First-principles data

crystal  method  remark  result
P42/nmc HfO2(001) on P63/mmc MoTe2(0001), fit 2  r²SCAN+rVV10  -  W_sep 0.309 J/m^2; shortest distance across the interface 3.28 angstrom; interface dipole potential step ΔV 0.151 eV
In(101)/Mo(111) stack  r²SCAN+rVV10  -  W_sep 3.08 J/m^2; shortest distance across the interface 2.83 angstrom; Φ(film) − Φ(substrate) -0.0209 eV
WC(10-10)/La2O2Se(01-11) stack  r²SCAN+rVV10  this method failed a lab check: work of separation  W_sep 1.16 J/m^2
Fm-3m Al(110) on P21/c Ca3WO6(10-1), fit 3  r²SCAN+rVV10  this method failed a lab check: work of separation  W_sep 1.61 J/m^2
Cr5B3(101)/Na2PtO2(010) stack  r²SCAN+rVV10  this method failed a lab check: work of separation  W_sep 2.84 J/m^2
Pm-3m VRh3(100) on I4/mcm BaTe2(101)  r²SCAN+rVV10  this method failed a lab check: work of separation  W_sep 2.76 J/m^2
Zr3Al3C5(0001)/KMgF3(100) stack  r²SCAN+rVV10  this method failed a lab check: work of separation  W_sep 0.80 J/m^2
AgMg(110) on N-ended Ta2N(0001) (ε-Fe2N structure)  r²SCAN+rVV10  -  W_sep 1.85 J/m^2; Wad (capped at 2γ_metal) 1.85 J/m^2; wetting angle 45.5 deg; equilibrium interfacial distance d0 1.74 angstrom